First-principles data

r²SCAN run on SrRh₂Sb₂ [C2/m, #12] finished: reflectance (450 nm) = 42 %, reflectance (550 nm) = 47 %, reflectance (633 nm) = 48 %, reflectance (650 nm) = 49 %
r²SCAN run on magnesium dititanate [P2₁, #4] finished: energy above hull = 0.0 meV/atom, cohesive energy = 6.43 eV/atom, density = 3.66 g/cm³ [lab value: MgTi2O5 (Cmcm): density = 3.58 g/cm³]